Calculated properties

BaV3O8 [C2/m] (+1% biaxial strain in the (001) plane) was studied in PET-OMat-S (machine-learned potential), where its V/N equals 16 Å^3/atom.

Within DFT (PBEsol), MnReRh4Al6 [I4/mmm] is found to have a bulk modulus of 200 GPa.